First-principles data

Sc₂Rh₂Zn (space group C2/c, no. 15) by r2SCAN => EFG Vzz (Zn) -7.83 ×10²¹ V/m², quadrupole asymmetry parameter for zinc 0.07, modulus of the zinc nuclear quadrupole coupling e²Qq/h 23.1 MHz, maximum zinc nuclear quadrupole resonance (NQR) frequency 6.93 MHz
C₄H₈N₂O₄ (space group Pbca, no. 61) by r²SCAN+rVV10 => EFG Vzz (N) -6.48 ×10²¹ V/m², quadrupole asymmetry parameter for nitrogen 0.38, modulus of the nitrogen nuclear quadrupole coupling e²Qq/h 3.20 MHz, maximum nitrogen nuclear quadrupole resonance (NQR) frequency 2.71 MHz
RaTi(AsO₄)₂ (space group C2/m, no. 12) by r2SCAN => EFG Vzz (Ra) -25.3 ×10²¹ V/m², quadrupole asymmetry parameter for radium 0.19, EFG Vzz (Ti) -3.42 ×10²¹ V/m², quadrupole asymmetry parameter for titanium 0.27, modulus of the titanium nuclear quadrupole coupling e²Qq/h 20.4 MHz, maximum titanium nuclear quadrupole resonance (NQR) frequency 4.34 MHz
La₃Al₂Si₄ (space group C2/m, no. 12) by r2SCAN => EFG Vzz (Al) -1.38 ×10²¹ V/m², quadrupole asymmetry parameter for aluminum 0.98, modulus of the aluminum nuclear quadrupole coupling e²Qq/h 4.89 MHz, maximum aluminum nuclear quadrupole resonance (NQR) frequency 1.30 MHz
YCuGe (space group P6₃/mmc, no. 194) by r2SCAN => EFG Vzz (Ge) 0.51 ×10²¹ V/m², quadrupole asymmetry parameter for germanium 0.00, modulus of the germanium nuclear quadrupole coupling e²Qq/h 2.41 MHz, maximum germanium nuclear quadrupole resonance (NQR) frequency 0.402 MHz
NbV₃Ga₂ (space group C2/m, no. 12) by r2SCAN => EFG Vzz (Nb) 7.74 ×10²¹ V/m², quadrupole asymmetry parameter for niobium 0.69, modulus of the niobium nuclear quadrupole coupling e²Qq/h 59.9 MHz, maximum niobium nuclear quadrupole resonance (NQR) frequency 9.59 MHz
VAsO₂Br (space group P2₁/m, no. 11) by r²SCAN+U => EFG Vzz (V) 1.22 ×10²¹ V/m², quadrupole asymmetry parameter for vanadium 0.73, modulus of the vanadium nuclear quadrupole coupling e²Qq/h 1.54 MHz, maximum vanadium nuclear quadrupole resonance (NQR) frequency 0.310 MHz, EFG Vzz (As) -23.7 ×10²¹ V/m², quadrupole asymmetry parameter for arsenic 0.48
GdVF₆ (space group Fm3̄m, no. 225) by r²SCAN+U => EFG Vzz (Gd) 0.33 ×10²¹ V/m², quadrupole asymmetry parameter for gadolinium 0.00, modulus of the gadolinium nuclear quadrupole coupling e²Qq/h 10.2 MHz, maximum gadolinium nuclear quadrupole resonance (NQR) frequency 5.11 MHz, EFG Vzz (V) 8.49 ×10²¹ V/m², quadrupole asymmetry parameter for vanadium 0.00
La5YAl6 (space group Immm) by r2SCAN => EFG Vzz (Y) -1.67 ×10²¹ V/m², quadrupole asymmetry parameter for yttrium 0.65
Na5AgP2 (space group P63/mmc) by r2SCAN => EFG Vzz (Ag) -26.7 ×10²¹ V/m², quadrupole asymmetry parameter for silver 0.00, EFG Vzz (P) 1.91 ×10²¹ V/m², quadrupole asymmetry parameter for phosphorus 0.00
NH₄LiBeF₄ (space group Pna2₁, no. 33) by r2SCAN => EFG Vzz (Li) -0.048 ×10²¹ V/m², quadrupole asymmetry parameter for lithium 0.77, modulus of the lithium nuclear quadrupole coupling e²Qq/h 0.047 MHz, maximum lithium nuclear quadrupole resonance (NQR) frequency 0.026 MHz, EFG Vzz (Be) -0.094 ×10²¹ V/m², quadrupole asymmetry parameter for beryllium 0.19
YRu2P2 (space group I4/mmm) by r2SCAN => EFG Vzz (P) 4.01 ×10²¹ V/m², quadrupole asymmetry parameter for phosphorus 0.00
Ti₅NbFe₄ (space group P4/mmm, no. 123) by r2SCAN => EFG Vzz (Nb) -0.38 ×10²¹ V/m², quadrupole asymmetry parameter for niobium 0.00, modulus of the niobium nuclear quadrupole coupling e²Qq/h 2.91 MHz, maximum niobium nuclear quadrupole resonance (NQR) frequency 0.485 MHz
Ba3Cu2Sb4 (space group C2/m) by r²SCAN+rVV10 => EFG Vzz (Cu) -4.89 ×10²¹ V/m², quadrupole asymmetry parameter for copper 0.71, modulus of the copper nuclear quadrupole coupling e²Qq/h 26.0 MHz, maximum copper nuclear quadrupole resonance (NQR) frequency 14.0 MHz
SrCo₂GeN (space group Cmcm, no. 63) by r2SCAN => EFG Vzz (Sr) -4.42 ×10²¹ V/m², quadrupole asymmetry parameter for strontium 0.06, modulus of the strontium nuclear quadrupole coupling e²Qq/h 32.6 MHz, maximum strontium nuclear quadrupole resonance (NQR) frequency 5.43 MHz, EFG Vzz (Co) 6.26 ×10²¹ V/m², quadrupole asymmetry parameter for cobalt 0.33
La₂ScAg₃Sn₄ (space group P4̄m2, no. 115) by r2SCAN => EFG Vzz (La) 4.38 ×10²¹ V/m², quadrupole asymmetry parameter for lanthanum 0.82, modulus of the lanthanum nuclear quadrupole coupling e²Qq/h 21.8 MHz, maximum lanthanum nuclear quadrupole resonance (NQR) frequency 4.33 MHz, EFG Vzz (Sc) -1.23 ×10²¹ V/m², quadrupole asymmetry parameter for scandium 0.00